First-principles data

tetragonal Ag2HgSnTe4 (space group P-42m)
functional: DFT (PBEsol)
unit cell volume (Z = 3): 789.8 Å³
volume per atom: 32.91 Å³

cubic Tl2TcI6 (space group Fm-3m)
functional: r2SCAN+rVV10
unit cell volume (36 atoms): 1344 Å³

triclinic PdCl5 (space group P-1)
functional: r2SCAN+rVV10
unit cell volume (Z = 1): 143.7 Å³

hexagonal LiCd2 (space group P6/mmm)
functional: DFT (PBEsol)
unit cell volume: 59.63 Å³
number of atoms in the cell: 3
volume per atom: 19.88 Å³

tetragonal YRu2Si2 (space group I4/mmm)
functional: PET-OMAD-S (machine-learned potential)
unit cell volume: 162.3 Å³
number of atoms in the cell: 10
volume per atom: 16.23 Å³

tetragonal CoAgAl2 (space group P4/mmm)
functional: DFT-LDA
unit cell volume: 52.88 Å³
number of atoms in the cell: 4

CrB-type HfAl
functional: PET-OMat-S (machine-learned potential)
unit cell volume (8 atoms): 152.3 Å³

Zr3HfCN3 (space group I4mm)
functional: r2SCAN+D3(BJ)
unit cell volume: 193.2 Å³
number of atoms in the cell: 16
volume per atom: 12.07 Å³